Crystal & Space group & Functional & Result \\
\hline
Hf2TiNi4Ge4 & Immm & hybrid DFT (HSE06) & conventional cell volume 316.3 Å³; number of atoms in the cell 22 \\
SrSn2Te3 & P-3m1 & DFT (LDA) & conventional cell volume (6 atoms) 192.4 Å³ \\
Ba$_{12}$Cr$_{10}$B$_2$O$_{31}$ & C2 & r²SCAN+U & unit cell volume (110 atoms) 1573 Å³ \\
wurtzite InP & P6$_3$mc & PBE+D3(BJ) & conventional cell volume (Z = 2) 103.4 Å³ \\